Calculations on B$_{2}$La$_{2}$N$_{2}$NiRh (P$\bar{4}$m2) with TM yield a cell volume V (8 atoms) of 106.4 Å³.
With r2SCAN+rVV10, we obtain for Ba(PF$_{6}$)$_{2}$ (barium hexafluorophosphate) (P$\bar{3}$m1) a cell volume V (15 atoms) of 198.3 Å³ and a volume per atom of 13.22 Å³.
With PET-OMAD-S (machine-learned potential), we obtain for CdPb$_{3}$Se$_{2}$Te$_{2}$ (R$\bar{3}$m) a cell volume V (hexagonal axes) of 698.2 Å³ and a number of formula units Z of 3.
Calculations on InNdNi$_{4}$ (F$\bar{4}$3m) with PBEsol yield a cell volume V (Z = 4) of 341.8 Å³.
With PBEsol, we obtain for CoPS (cobalt phosphosulfide) (P2$_{1}$/c) a cell volume V (Z = 4) of 156.4 Å³.
Calculations on Rh$_{5}$TaTi$_{4}$ (P4/mmm) with r2SCAN yield a cell volume V of 149.0 Å³, a number of atoms in the cell of 10 and a volume per atom of 14.90 Å³.
With optB86b-vdW, we obtain for alpha-samarium a cell volume V (hexagonal axes, 9 atoms) of 291.4 Å³.
With revPBE+D3, we obtain for HgI$_{4}$Mg (P2$_{1}$/m) a cell volume V of 483.1 Å³ and a number of formula units Z of 2.
Calculations on chalcopyrite cadmium silicon phosphide with PBE0 yield a cell volume V (Z = 4) of 339.2 Å³.
With r2SCAN+rVV10, we obtain for BaPdSr$_{2}$ (Cmcm) a cell volume V of 652.3 Å³ and a number of atoms in the cell of 16.
With HSE06, we obtain for ScN (P-6m2) a cell volume V of 23.17 Å³, a number of atoms in the cell of 2 and a volume per atom of 11.59 Å³.
Calculations on MgHgZn2O4 (Pm) with MACE-MPA-0 (machine-learned potential) yield a cell volume V of 109.6 Å³ and a number of formula units Z of 1.
With LDA, we obtain for F$_{6}$MgPd (R$\bar{3}$) a cell volume V (hexagonal axes, Z = 3) of 268.8 Å³.
Calculations on Li$_{2}$MgMn$_{3}$O$_{8}$ (R$\bar{3}$m) with SevenNet-l3i5 (machine-learned potential) yield a cell volume V (hexagonal axes, 42 atoms) of 434.7 Å³.
With AM05, we obtain for Na2ClF (P4/mmm) a cell volume V of 74.12 Å³ and a number of atoms in the cell of 4.
With HSE06, we obtain for Mg$_{2}$SSe$_{4}$Zn$_{3}$ (R3m) a cell volume V (hexagonal axes) of 711.4 Å³ and a number of formula units Z of 3.
Calculations on Mg$_{5}$O$_{6}$Zn (P31m) with PBE yield a cell volume V (Z = 1) of 146.3 Å³ and a volume per atom of 12.19 Å³.
With MACE-MPA-0 (machine-learned potential), we obtain for CaTiO$_{3}$ (calcium titanate) (I4/m) a cell volume V (40 atoms) of 603.5 Å³ and a volume per atom of 15.09 Å³.
With r2SCAN, we obtain for Cs$_{3}$H$_{5}$Mn (I4/mcm) a cell volume V of 872.3 Å³, a number of formula units Z of 4 and a volume per atom of 24.23 Å³.
With HSE06, we obtain for Bi$_{3}$CuO$_{6}$ (P2/m) a cell volume V (10 atoms) of 146.4 Å³ and a volume per atom of 14.64 Å³.
Calculations on PPt$_{5}$Zn (P4/mmm) with r2SCAN yield a cell volume V (Z = 1) of 104.9 Å³ and a volume per atom of 14.99 Å³.
With r2SCAN+D3(BJ)-ATM, we obtain for AlB2 (P6/mmm) a cell volume V (Z = 1) of 25.11 Å³ and a volume per atom of 8.371 Å³.
Calculations on PtRu (R$\bar{3}$m) with r2SCAN yield a cell volume V (hexagonal axes) of 86.52 Å³, a number of formula units Z of 3 and a volume per atom of 14.42 Å³.
With PBEsol, we obtain for Mg$_{3}$SSe$_{2}$ (I$\bar{4}$m2) a cell volume V (Z = 2) of 298.6 Å³.